Compound & Space group & System & Theory & Remark & Result \\
\hline
Hg$_{x}$Zn$_{1-x}$Te (x = 0.625)/CdSe$_{1-x}$Te$_{x}$ (x = 0.9375) heterojunction on CdTe(001) & - & - & HSE06 with spin–orbit coupling & - & ΔE$_{c}$ (CdSe$_{0.0625}$Te$_{0.9375}$ relative to Hg$_{0.625}$Zn$_{0.375}$Te) 0.537 eV; ΔE$_{v}$ (Hg$_{0.625}$Zn$_{0.375}$Te relative to CdSe$_{0.0625}$Te$_{0.9375}$) 0.375 eV; calculated band gap of Hg$_{0.625}$Zn$_{0.375}$Te 0.287 eV; calculated band gap of CdSe$_{0.0625}$Te$_{0.9375}$ 1.199 eV \\
Sc6Se5S & C2/m & - & r²SCAN & - & elastic stiffness constant C$_{11}$ 148 GPa; elastic stiffness constant C$_{12}$ 47.6 GPa; elastic stiffness constant C$_{13}$ 57.7 GPa; elastic stiffness constant C$_{22}$ 146 GPa; elastic stiffness constant C$_{23}$ 56.0 GPa; elastic stiffness constant C$_{33}$ 142 GPa \\
Zr$_{3}$TaRu$_{4}$ & Pmmm, orthorhombic & - & r²SCAN & - & average atomic basin volume of zirconium from Bader analysis 12.8 Å^3; average atomic basin volume of tantalum from Bader analysis 14.3 Å^3; average atomic basin volume of ruthenium from Bader analysis 20.5 Å^3 \\
Ba$_{2}$MgSb$_{2}$ & Ibam, orthorhombic & at T = 300 K & r²SCAN+rVV10 & - & Λ$_{median}$ of heat-carrying phonons 17 nm; v$_{median}$ of heat-carrying phonons 1.6 km s⁻¹; median phonon lifetime (heat-carrying modes) 9.9 ps \\
full-Heusler Fe$_{2}$TiSb & - & - & r²SCAN & - & net magnetic moment μ 0.00 μB/atom \\
Zr$_{4}$CoNi$_{3}$Ge$_{4}$ & I-42m, tetragonal & - & r²SCAN & - & DOS within ~0.4 eV of E$_{F}$ 0.649 states/eV per atom \\
ZnV2S4 & Ima2 & - & r²SCAN & - & Curie point 343 K; mean-field transition temperature T$_{MF}$ 627 K; paramagnetic Curie–Weiss temperature 627 K; energy width of the spin-wave spectrum 324 meV; stiffness constant D in the magnon dispersion E = Dq² 262 meV Å²; exchange stiffness A 3.3 pJ/m \\
SrPd$_{2}$Zn$_{3}$ & Cmcm, orthorhombic & - & r²SCAN & - & average atomic basin volume of strontium from Bader analysis 20.1 Å^3; average atomic basin volume of palladium from Bader analysis 21.5 Å^3; average atomic basin volume of zinc from Bader analysis 17.0 Å^3 \\
Na$_{5}$MoO$_{4}$N & Cmcm, orthorhombic & - & r²SCAN & - & electron DOS effective mass 3.9 m_0; effective conduction band density of states (300 K) 2e+20 cm⁻³; energy separation between the two lowest conduction bands 0.11 eV; hole eff. mass 14 m_0; m*$_{DOS}$,h 11 m_0; effective valence band density of states (300 K) 8.8e+20 cm⁻³ \\
HfSnF$_{6}$ & Fm-3m, cubic & - & r²SCAN & - & rigidity modulus 14.2 GPa; Young's modulus of elasticity 39.2 GPa; Poisson ratio 0.38; mass per unit volume 4.00 g cm⁻³; bulk modulus −V(∂P/∂V) 54.6 GPa; A$_{U}$ 16 \\
Ni$_{2}$Pd$_{4}$As$_{3}$ & Amm2, orthorhombic & - & r²SCAN & - & bulk modulus B$_{0}$ 156 GPa \\
glassy Hf-Al-Zr-O-N (cation ratio Hf:Al:Zr = 71:19:10, N/(N+O) = 0.26) & - & - & r²SCAN+rVV10 & a learned potential made the glass & Cahill-Pohl minimum thermal conductivity at 300 K 0.96 W/mK; high-temperature amorphous limit of thermal conductivity (Cahill–Pohl) 1.1 W/mK; longitudinal wave velocity 5.18 km s⁻¹; transverse speed of sound 2.60 km s⁻¹ \\
Cs3Hg2F7 & I4/mmm & - & r²SCAN & - & E above hull 0.0 meV atom⁻¹; cohesive energy (E$_{coh}$) 3.08 eV per atom; mass per unit volume 6.15 g cm⁻³; ΔE$_{f}$ with SOC -2.315 eV per atom \\
Sr2Pd3ZnSb4 & P-4m2 & - & r²SCAN & - & maximum ρλ over the transport axes 47.8 ×10⁻¹⁶ Ω m² \\
Zn$_{6}$HgS$_{6}$Se & R3m, rhombohedral & - & r²SCAN & - & wavenumber of the lowest-lying optical phonon at the Brillouin zone centre (negative if imaginary) 22.88 1/cm \\
RbP$_{4}$N$_{7}$ & Pnma, orthorhombic & - & r²SCAN shifted to the HSE06 gap & - & direct optical absorption onset E$_{onset}$ at 1 μm⁻¹ 5.58 eV; calculated blueshift of the absorption onset from the bandgap 0.26 eV; direct optical absorption onset E$_{onset}$ at 10 μm⁻¹ 6.21 eV; α$_{dir}$(589 nm) 0.00 per μm; limiting efficiency of a 0.5-micrometre-thick solar cell based on the direct absorption spectrum 0.0 % \\
Rb$_{2}$NaGaI$_{4}$ & P2/m, monoclinic & at a pressure of 2 GPa & r²SCAN & - & cell parameter a 8.169 Å; unit-cell parameter b 4.682 Å; unit-cell edge length c 8.383 Å; mass per unit volume 4.217 g cm⁻³; avg. NN distance r$_{NN}$ 3.278 Å; minimum first-shell distance around I 3.188 Å \\
Y$_{2}$MnPdO$_{6}$ & P2$_{1}$/c, monoclinic & at T = 600 K & r²SCAN+U & - & a-axis phonon thermal conductivity κ$_{ph}$ 2.4 W/mK; κ$_{ph}$ ∥ b 2.8 W/mK; lattice thermal conductivity along the c axis 2.2 W/mK \\
Pd5Si3 & C2/c & - & r²SCAN & - & elastic stiffness constant C$_{46}$ 6.2 GPa \\
Sb$_{2}$Te$_{5}$ & C2/m, monoclinic & - & HSE06 with spin–orbit coupling & - & 300 K intrinsic carrier concentration 7.5e+14 cm⁻³; 600 K intrinsic carrier concentration 2.6e+17 cm⁻³; 900 K intrinsic carrier concentration 2.6e+18 cm⁻³ \\
hexagonal Ti₂AlC(0001)/cubic Cs₂PtCl₆(111) junction & - & - & r²SCAN+rVV10 & this method failed a lab check: work of separation & work of separation (WoS) 2.14 J m⁻² \\
MgAu2O4 & I41/a & - & r²SCAN & has imaginary modes; without LO-TO splitting & highest phonon wavenumber at q = 0 (without LO–TO splitting) 626 1/cm \\
Cs$_{2}$Rb$_{2}$BaSrTh$_{2}$O$_{8}$ & P2, monoclinic & - & HSE & - & calculated direct gap E$_{g}$^dir 4.40 eV; calculated E$_{g}$ (with SOC) 4.17 eV \\
CuSiO$_{3}$ & Pmma, orthorhombic & (001) biaxial strain, ε = -1% & r²SCAN-L & not the ground state & largest local spin magnetic moment μ$_{spin}$ 0.666 μ_B \\